DFT results

compound	symmetry	functional	RI at 589 nm (polarization ⊥ c)	refractive index along the c axis at 589 nm
rhombohedral Cs2Cu3SnF12	R-3m, #166	r2SCAN shifted to the HSE06 gap	1.50	1.44